We ran GGA-PBE on Mn3Ta2O8 (space group I4_1/a, #88) and found that its unit cell volume is 1267 Å³ and its number of atoms in the cell is 104. When InGa2P2As (space group Imm2, #44) is calculated with GGA-PBEsol, the unit cell volume is 271.4 Å³ and the number of formula units Z is 2. When SiGe9 (space group I-4m2, #119) is calculated with r²SCAN, the unit cell volume (20 atoms) is 450.4 Å³. We ran r²SCAN-L on TiMo4Cu (space group F-43m, #216) and found that its unit cell volume (24 atoms) is 395.9 Å³.